Simulation summary

Compound; Symmetry; Case; Theory; Remark; Energy per atom referenced to the P3m1 atomic arrangement [meV/atom]
monoclinic ordered MgSe₀.₅Te₀.₅; Cm, no. 8; Cm atomic arrangement; MS2; doubtful: it includes the strain energy of another functional's geometry; -3.852